{"compound": "tetragonal TiAlCu₂", "space_group": "P4mm", "method": "MACE-MPA-0 (machine-learned potential)", "conventional cell volume [Å³]": 55.80, "number of atoms in the cell": 4}
{"compound": "monoclinic Bi(NS₂)₈(AsF₆)₇F₆", "space_group": "C2/m", "method": "rev-vdW-DF2", "conventional cell volume (160 atoms) [Å³]": 2581, "volume per atom [Å³]": 16.13}
{"compound": "orthorhombic Fe₂CoMo₃O₁₂", "space_group": "Cmm2", "method": "PBE+U", "conventional cell volume (36 atoms) [Å³]": 403.9}
{"compound": "tetragonal Ba₂SH₂", "space_group": "I4/mmm", "method": "GGA-PBEsol", "conventional cell volume (Z = 2) [Å³]": 219.3}
{"compound": "monoclinic C₅H₁₂ClNO", "space_group": "P2₁/c", "method": "r2SCAN+rVV10", "conventional cell volume [Å³]": 640.8, "number of formula units Z": 4}
{"compound": "tetragonal Cu₂NiAl", "space_group": "P4mm", "method": "r²SCAN", "conventional cell volume [Å³]": 93.12, "number of atoms in the cell": 8}
{"compound": "NbAl5", "space_group": "P6322", "method": "AM05", "conventional cell volume (Z = 2) [Å³]": 191.8, "volume per atom [Å³]": 15.98}
{"compound": "orthorhombic Sb₃AsS₆", "space_group": "Pmn2₁", "method": "r2SCAN+rVV10", "conventional cell volume [Å³]": 481.6, "number of atoms in the cell": 20}
{"compound": "monoclinic In₄AlGaPAs₅", "space_group": "Cm", "method": "GGA-PBEsol", "conventional cell volume (24 atoms) [Å³]": 619.7}
{"compound": "trigonal InGa₂BAs₄", "space_group": "P3m1", "method": "GFN1-xTB (tight binding)", "conventional cell volume (Z = 1) [Å³]": 172.5}
{"compound": "CsCl-type CsI", "space_group": "Pm-3m", "method": "SCAN", "conventional cell volume (2 atoms) [Å³]": 96.91}
{"compound": "monoclinic MnCl₂", "space_group": "C2/m", "method": "rev-vdW-DF2", "conventional cell volume (6 atoms) [Å³]": 133.5, "volume per atom [Å³]": 22.25}
{"compound": "cubic BN", "method": "rev-vdW-DF2", "conventional cell volume [Å³]": 47.58, "number of formula units Z": 4}
{"compound": "monoclinic CrRh₂Te₄", "space_group": "C2/m", "method": "r²SCAN", "conventional cell volume [Å³]": 326.9, "number of formula units Z": 2}
{"compound": "NbW2Mo", "space_group": "Fm-3m", "method": "rSCAN", "conventional cell volume [Å³]": 259.4, "number of atoms in the cell": 16}
{"compound": "rhombohedral HfSi₅C₆", "space_group": "R3", "method": "PET-OMAD-S (machine-learned potential)", "conventional cell volume (hexagonal axes, 36 atoms) [Å³]": 401.2}